Crystal & Symmetry & Theory & Remark & Result \\
\hline
Ba2TiSe3S & No. 71 & HSE06 + SOC & - & undoped electrical conductivity over relaxation time along the a axis at 300 K 0.0036 ×10¹⁸ per Ω m s; undoped electrical conductivity over relaxation time along the a axis at 600 K 0.37 ×10¹⁸ per Ω m s; undoped electrical conductivity over relaxation time along the a axis at 900 K 2.1 ×10¹⁸ per Ω m s; ratio of b-axis electrical conductivity to relaxation time at 300 K without doping 0.0032 ×10¹⁸ per Ω m s; ratio of b-axis electrical conductivity to relaxation time at 600 K without doping 0.33 ×10¹⁸ per Ω m s; ratio of b-axis electrical conductivity to relaxation time at 900 K without doping 1.9 ×10¹⁸ per Ω m s \\
La2AgGaS5 & No. 36 & r2SCAN + SOC & The undoped crystal's own electrons and holes change the coefficient by 10 μV/K or more up to 10¹⁸ per cm³ at 900 K, and the second set's often at heavier doping and lower temperature too. Those values hang on the gap, and on giving electrons and holes the same relaxation time. r2SCAN usually makes a gap too narrow. HSE06 gives these bands a gap of 2.11 eV & electrical conductivity per relaxation time σ/τ of the undoped material at 900 K 0.0019 ×10¹⁸ per Ω m s \\
In3AlAs4 & No. 215 & r2SCAN + SOC & The undoped crystal's own electrons and holes change the coefficient by 10 μV/K or more up to 10¹⁸ per cm³ at 900 K, and the second set's often at heavier doping and lower temperature too. Those values hang on the gap, and on giving electrons and holes the same relaxation time. r2SCAN usually makes a gap too narrow. HSE06 gives these bands a gap of 0.93 eV & electrical conductivity per relaxation time σ/τ of the undoped material at 600 K 0.0062 ×10¹⁸ per Ω m s; electrical conductivity per relaxation time σ/τ of the undoped material at 900 K 0.095 ×10¹⁸ per Ω m s \\
Cd2GeAs4 & Pnma & r2SCAN + SOC & The undoped crystal's own electrons and holes change the coefficient by 10 μV/K or more up to 10¹⁸ per cm³ at 600 K and up to 10¹⁹ at 900 K, and the second set's often at heavier doping and lower temperature too. Those values, of which some even have their sign reversed, hang on the gap, and on giving electrons and holes the same relaxation time. r2SCAN usually makes a gap too narrow. HSE06 gives these bands a gap of 0.66 eV & undoped electrical conductivity over relaxation time along the a axis at 300 K 0.00041 ×10¹⁸ per Ω m s; undoped electrical conductivity over relaxation time along the a axis at 600 K 0.052 ×10¹⁸ per Ω m s; undoped electrical conductivity over relaxation time along the a axis at 900 K 0.39 ×10¹⁸ per Ω m s; ratio of b-axis electrical conductivity to relaxation time at 300 K without doping 0.00074 ×10¹⁸ per Ω m s; ratio of b-axis electrical conductivity to relaxation time at 600 K without doping 0.092 ×10¹⁸ per Ω m s; ratio of b-axis electrical conductivity to relaxation time at 900 K without doping 0.66 ×10¹⁸ per Ω m s \\
YCuHfS4 & No. 74 & HSE06 + SOC & - & undoped electrical conductivity over relaxation time along the a axis at 600 K 0.00030 ×10¹⁸ per Ω m s; undoped electrical conductivity over relaxation time along the a axis at 900 K 0.013 ×10¹⁸ per Ω m s; ratio of b-axis electrical conductivity to relaxation time at 600 K without doping 0.00018 ×10¹⁸ per Ω m s; ratio of b-axis electrical conductivity to relaxation time at 900 K without doping 0.0090 ×10¹⁸ per Ω m s; ratio of c-axis electrical conductivity to relaxation time at 600 K without doping 0.00018 ×10¹⁸ per Ω m s; ratio of c-axis electrical conductivity to relaxation time at 900 K without doping 0.0085 ×10¹⁸ per Ω m s \\
Bi3InS6 & No. 160 & r2SCAN + SOC & The undoped crystal's own electrons and holes change the coefficient by 10 μV/K or more up to 10¹⁸ per cm³ at 600 K and up to 10¹⁹ at 900 K, and the second set's often at heavier doping and lower temperature too. Those values, of which some even have their sign reversed, hang on the gap, and on giving electrons and holes the same relaxation time. r2SCAN usually makes a gap too narrow. HSE06 gives these bands a gap of 0.81 eV & undoped electrical conductivity over relaxation time along the a axis at 300 K 1.9e-05 ×10¹⁸ per Ω m s; undoped electrical conductivity over relaxation time along the a axis at 600 K 0.017 ×10¹⁸ per Ω m s; undoped electrical conductivity over relaxation time along the a axis at 900 K 0.21 ×10¹⁸ per Ω m s \\
palladium thiophosphate & No. 164 & r2SCAN + SOC & - & undoped electrical conductivity over relaxation time along the a axis at 900 K 0.00039 ×10¹⁸ per Ω m s; ratio of c-axis electrical conductivity to relaxation time at 900 K without doping 0.00030 ×10¹⁸ per Ω m s \\
Ca2Ir2Si & No. 15 & r2SCAN + SOC & The undoped crystal's own electrons and holes change the coefficient by 10 μV/K or more up to 10²¹ per cm³ at 300 K, up to 10²¹ at 600 K and up to 10²¹ at 900 K, and the second set's often at heavier doping and lower temperature too. Those values, of which some even have their sign reversed, hang on the overlap, and on giving electrons and holes the same relaxation time. HSE06 gives these bands no gap & electrical conductivity divided by relaxation time (undoped, third-best conducting axis, 300 K) 38 ×10¹⁸ per Ω m s; electrical conductivity divided by relaxation time (undoped, third-best conducting axis, 600 K) 37 ×10¹⁸ per Ω m s; electrical conductivity divided by relaxation time (undoped, third-best conducting axis, 900 K) 37 ×10¹⁸ per Ω m s \\
Cu2HgGeSe2S2 & No. 42 & r2SCAN + SOC & The undoped crystal's own electrons and holes change the coefficient by 10 μV/K or more up to 10¹⁸ per cm³ at 300 K, up to 10¹⁹ at 600 K and up to 10²⁰ at 900 K, and the second set's often at heavier doping and lower temperature too. Those values, of which some even have their sign reversed, hang on the gap, and on giving electrons and holes the same relaxation time. r2SCAN usually makes a gap too narrow. HSE06 gives these bands a gap of 0.81 eV & ratio of c-axis electrical conductivity to relaxation time at 300 K without doping 0.041 ×10¹⁸ per Ω m s; ratio of c-axis electrical conductivity to relaxation time at 600 K without doping 0.64 ×10¹⁸ per Ω m s; ratio of c-axis electrical conductivity to relaxation time at 900 K without doping 1.9 ×10¹⁸ per Ω m s \\
IrGeP & No. 31 & r2SCAN + SOC & The undoped crystal's own electrons and holes change the coefficient by 10 μV/K or more up to 10¹⁸ per cm³ at 300 K, up to 10¹⁹ at 600 K and up to 10²⁰ at 900 K, and the second set's often at heavier doping and lower temperature too. Those values hang on the gap, and on giving electrons and holes the same relaxation time. r2SCAN usually makes a gap too narrow. HSE06 gives these bands a gap of 0.45 eV & electrical conductivity per relaxation time σ/τ of the undoped material at 300 K 0.088 ×10¹⁸ per Ω m s; electrical conductivity per relaxation time σ/τ of the undoped material at 600 K 1.1 ×10¹⁸ per Ω m s; electrical conductivity per relaxation time σ/τ of the undoped material at 900 K 4.2 ×10¹⁸ per Ω m s \\
AuSiP & No. 160 & HSE06 + SOC & - & electrical conductivity per relaxation time σ/τ of the undoped material at 900 K 0.010 ×10¹⁸ per Ω m s \\
Bi4SeS5 & No. 12 & HSE06 + SOC & - & electrical conductivity divided by relaxation time (undoped, third-best conducting axis, 300 K) 0.00011 ×10¹⁸ per Ω m s; electrical conductivity divided by relaxation time (undoped, third-best conducting axis, 600 K) 0.023 ×10¹⁸ per Ω m s; electrical conductivity divided by relaxation time (undoped, third-best conducting axis, 900 K) 0.18 ×10¹⁸ per Ω m s \\
Hg2SnSe4 & I-4 & HSE06 + SOC & - & undoped electrical conductivity over relaxation time along the a axis at 600 K 0.00043 ×10¹⁸ per Ω m s; undoped electrical conductivity over relaxation time along the a axis at 900 K 0.017 ×10¹⁸ per Ω m s; ratio of c-axis electrical conductivity to relaxation time at 600 K without doping 0.00037 ×10¹⁸ per Ω m s; ratio of c-axis electrical conductivity to relaxation time at 900 K without doping 0.014 ×10¹⁸ per Ω m s \\
MgCd4O5 & No. 87 & r2SCAN + SOC & The undoped crystal's own electrons and holes change the coefficient by 10 μV/K or more up to 10¹⁹ per cm³ at 600 K and up to 10²⁰ at 900 K, and the second set's often at heavier doping and lower temperature too. Those values, of which some even have their sign reversed, hang on the gap, and on giving electrons and holes the same relaxation time. r2SCAN usually makes a gap too narrow. HSE06 gives these bands a gap of 1.33 eV & electrical conductivity per relaxation time σ/τ of the undoped material at 600 K 0.078 ×10¹⁸ per Ω m s; electrical conductivity per relaxation time σ/τ of the undoped material at 900 K 0.70 ×10¹⁸ per Ω m s \\
Hg2CdSeS2 & No. 36 & r2SCAN + SOC & The undoped crystal's own electrons and holes change the coefficient by 10 μV/K or more up to 10¹⁹ per cm³ at 600 K and up to 10²⁰ at 900 K, and the second set's often at heavier doping and lower temperature too. Those values, of which some even have their sign reversed, hang on the gap, and on giving electrons and holes the same relaxation time. r2SCAN usually makes a gap too narrow. HSE06 gives these bands a gap of 0.79 eV & ratio of c-axis electrical conductivity to relaxation time at 300 K without doping 0.0075 ×10¹⁸ per Ω m s; ratio of c-axis electrical conductivity to relaxation time at 600 K without doping 0.27 ×10¹⁸ per Ω m s; ratio of c-axis electrical conductivity to relaxation time at 900 K without doping 1.0 ×10¹⁸ per Ω m s \\
GaAl2As3 & Cc & HSE06 + SOC & - & electrical conductivity per relaxation time σ/τ of the undoped material at 900 K 4e-05 ×10¹⁸ per Ω m s \\
MgBeSi2As4 & I-4 & HSE06 + SOC & - & undoped electrical conductivity over relaxation time along the a axis at 900 K 0.00020 ×10¹⁸ per Ω m s; ratio of c-axis electrical conductivity to relaxation time at 900 K without doping 0.00016 ×10¹⁸ per Ω m s \\
La2Ru3Ge5 & No. 72 & r2SCAN + SOC & The undoped crystal's own electrons and holes change the coefficient by 10 μV/K or more up to 10²¹ per cm³ at 300 K, up to 10²¹ at 600 K and up to 10²¹ at 900 K, and the second set's often at heavier doping and lower temperature too. Those values hang on the overlap, and on giving electrons and holes the same relaxation time. HSE06 gives these bands no gap & ratio of c-axis electrical conductivity to relaxation time at 300 K without doping 67 ×10¹⁸ per Ω m s; ratio of c-axis electrical conductivity to relaxation time at 600 K without doping 77 ×10¹⁸ per Ω m s; ratio of c-axis electrical conductivity to relaxation time at 900 K without doping 83 ×10¹⁸ per Ω m s \\
Y4N2Te2S & No. 12 & r2SCAN + SOC & The undoped crystal's own electrons and holes change the coefficient by 10 μV/K or more up to 10¹⁸ per cm³ at 900 K, and the second set's often at heavier doping and lower temperature too. Those values hang on the gap, and on giving electrons and holes the same relaxation time. r2SCAN usually makes a gap too narrow. HSE06 gives these bands a gap of 1.51 eV & electrical conductivity per relaxation time σ/τ of the undoped material at 600 K 0.00017 ×10¹⁸ per Ω m s; electrical conductivity per relaxation time σ/τ of the undoped material at 900 K 0.010 ×10¹⁸ per Ω m s \\
parkerite-type Pd3Bi2Se2 & - & r2SCAN + SOC & The undoped crystal's own electrons and holes change the coefficient by 10 μV/K or more up to 10²¹ per cm³ at 300 K, up to 10²¹ at 600 K and up to 10²¹ at 900 K, and the second set's often at heavier doping and lower temperature too. Those values, of which some even have their sign reversed, hang on the overlap, and on giving electrons and holes the same relaxation time. r2SCAN can close a real gap. HSE06 gives these bands no gap & σ/τ (undoped, best-conducting axis, 300 K) 220 ×10¹⁸ per Ω m s; σ/τ (undoped, best-conducting axis, 600 K) 210 ×10¹⁸ per Ω m s; σ/τ (undoped, best-conducting axis, 900 K) 200 ×10¹⁸ per Ω m s; undoped electrical conductivity normalised by relaxation time τ (second principal axis, 300 K) 150 ×10¹⁸ per Ω m s; undoped electrical conductivity normalised by relaxation time τ (second principal axis, 600 K) 150 ×10¹⁸ per Ω m s; undoped electrical conductivity normalised by relaxation time τ (second principal axis, 900 K) 140 ×10¹⁸ per Ω m s \\
CaAg2GeSe4 & No. 23 & HSE06 + SOC & - & undoped electrical conductivity over relaxation time along the a axis at 300 K 6.6e-06 ×10¹⁸ per Ω m s; undoped electrical conductivity over relaxation time along the a axis at 600 K 0.0084 ×10¹⁸ per Ω m s; undoped electrical conductivity over relaxation time along the a axis at 900 K 0.12 ×10¹⁸ per Ω m s; ratio of b-axis electrical conductivity to relaxation time at 300 K without doping 2.2e-06 ×10¹⁸ per Ω m s; ratio of b-axis electrical conductivity to relaxation time at 600 K without doping 0.0031 ×10¹⁸ per Ω m s; ratio of b-axis electrical conductivity to relaxation time at 900 K without doping 0.046 ×10¹⁸ per Ω m s \\
Sr4BiSbO & No. 107 & HSE06 + SOC & - & electrical conductivity per relaxation time σ/τ of the undoped material at 600 K 6.4e-05 ×10¹⁸ per Ω m s; electrical conductivity per relaxation time σ/τ of the undoped material at 900 K 0.0044 ×10¹⁸ per Ω m s \\
AgAs2 & P21/c & r2SCAN + SOC & The undoped crystal's own electrons and holes change the coefficient by 10 μV/K or more up to 10¹⁸ per cm³ at 600 K and up to 10¹⁹ at 900 K, and the second set's often at heavier doping and lower temperature too. Those values, of which some even have their sign reversed, hang on the gap, and on giving electrons and holes the same relaxation time. r2SCAN usually makes a gap too narrow. HSE06 gives these bands a gap of 0.95 eV & σ/τ (undoped, best-conducting axis, 300 K) 5.3e-05 ×10¹⁸ per Ω m s; σ/τ (undoped, best-conducting axis, 600 K) 0.045 ×10¹⁸ per Ω m s; σ/τ (undoped, best-conducting axis, 900 K) 0.64 ×10¹⁸ per Ω m s; undoped electrical conductivity normalised by relaxation time τ (second principal axis, 300 K) 3.6e-05 ×10¹⁸ per Ω m s; undoped electrical conductivity normalised by relaxation time τ (second principal axis, 600 K) 0.029 ×10¹⁸ per Ω m s; undoped electrical conductivity normalised by relaxation time τ (second principal axis, 900 K) 0.38 ×10¹⁸ per Ω m s \\
L12 LuAl3 & Pm-3m & r2SCAN + SOC & The undoped crystal's own electrons and holes change the coefficient by 10 μV/K or more up to 10²¹ per cm³ at 300 K, up to 10²¹ at 600 K and up to 10²¹ at 900 K, and the second set's often at heavier doping and lower temperature too. Those values, of which some even have their sign reversed, hang on the overlap, and on giving electrons and holes the same relaxation time. r2SCAN can close a real gap. HSE06 gives these bands no gap & electrical conductivity per relaxation time σ/τ of the undoped material at 300 K 780 ×10¹⁸ per Ω m s; electrical conductivity per relaxation time σ/τ of the undoped material at 600 K 780 ×10¹⁸ per Ω m s; electrical conductivity per relaxation time σ/τ of the undoped material at 900 K 780 ×10¹⁸ per Ω m s \\
CaCuP & P63/mmc & HSE06 + SOC & - & electrical conductivity per relaxation time σ/τ of the undoped material at 300 K 0.0015 ×10¹⁸ per Ω m s; electrical conductivity per relaxation time σ/τ of the undoped material at 600 K 0.22 ×10¹⁸ per Ω m s; electrical conductivity per relaxation time σ/τ of the undoped material at 900 K 1.5 ×10¹⁸ per Ω m s \\
MgZrN2 & No. 62 & r2SCAN + SOC & - & electrical conductivity per relaxation time σ/τ of the undoped material at 900 K 0.00011 ×10¹⁸ per Ω m s \\
rhombohedral cesium tribromogermanate & - & r2SCAN + SOC & - & undoped electrical conductivity over relaxation time along the a axis at 600 K 2.2e-05 ×10¹⁸ per Ω m s; undoped electrical conductivity over relaxation time along the a axis at 900 K 0.0021 ×10¹⁸ per Ω m s; ratio of c-axis electrical conductivity to relaxation time at 600 K without doping 2.6e-05 ×10¹⁸ per Ω m s; ratio of c-axis electrical conductivity to relaxation time at 900 K without doping 0.0024 ×10¹⁸ per Ω m s \\
Ag2HgGeO4 & No. 42 & r2SCAN + SOC & The undoped crystal's own electrons and holes change the coefficient by 10 μV/K or more up to 10²¹ per cm³ at 300 K, up to 10²¹ at 600 K and up to 10²¹ at 900 K, and the second set's often at heavier doping and lower temperature too. Those values, of which some even have their sign reversed, hang on the overlap, and on giving electrons and holes the same relaxation time. r2SCAN can close a real gap. HSE06 gives these bands a gap of 0.81 eV & undoped electrical conductivity over relaxation time along the a axis at 300 K 4.1 ×10¹⁸ per Ω m s; undoped electrical conductivity over relaxation time along the a axis at 600 K 7.1 ×10¹⁸ per Ω m s; undoped electrical conductivity over relaxation time along the a axis at 900 K 11 ×10¹⁸ per Ω m s; ratio of b-axis electrical conductivity to relaxation time at 300 K without doping 9.0 ×10¹⁸ per Ω m s; ratio of b-axis electrical conductivity to relaxation time at 600 K without doping 14 ×10¹⁸ per Ω m s; ratio of b-axis electrical conductivity to relaxation time at 900 K without doping 21 ×10¹⁸ per Ω m s \\
HfNiSi & No. 62 & HSE06 + SOC & - & electrical conductivity per relaxation time σ/τ of the undoped material at 300 K 26 ×10¹⁸ per Ω m s; electrical conductivity per relaxation time σ/τ of the undoped material at 600 K 29 ×10¹⁸ per Ω m s; electrical conductivity per relaxation time σ/τ of the undoped material at 900 K 34 ×10¹⁸ per Ω m s \\
BaCa2PdO5 & No. 71 & r2SCAN + SOC & The undoped crystal's own electrons and holes change the coefficient by 10 μV/K or more up to 10²⁰ per cm³ at 300 K, up to 10²¹ at 600 K and up to 10²¹ at 900 K, and the second set's often at heavier doping and lower temperature too. Those values, of which some even have their sign reversed, hang on the overlap, and on giving electrons and holes the same relaxation time. r2SCAN can close a real gap. HSE06 gives these bands a gap of 1.29 eV & ratio of c-axis electrical conductivity to relaxation time at 300 K without doping 0.67 ×10¹⁸ per Ω m s; ratio of c-axis electrical conductivity to relaxation time at 600 K without doping 0.92 ×10¹⁸ per Ω m s; ratio of c-axis electrical conductivity to relaxation time at 900 K without doping 1.1 ×10¹⁸ per Ω m s \\
BaCuP & No. 194 & HSE06 + SOC & - & undoped electrical conductivity over relaxation time along the a axis at 300 K 2.3 ×10¹⁸ per Ω m s; undoped electrical conductivity over relaxation time along the a axis at 600 K 6.2 ×10¹⁸ per Ω m s; undoped electrical conductivity over relaxation time along the a axis at 900 K 11 ×10¹⁸ per Ω m s; ratio of c-axis electrical conductivity to relaxation time at 300 K without doping 0.99 ×10¹⁸ per Ω m s; ratio of c-axis electrical conductivity to relaxation time at 600 K without doping 2.5 ×10¹⁸ per Ω m s; ratio of c-axis electrical conductivity to relaxation time at 900 K without doping 4.3 ×10¹⁸ per Ω m s \\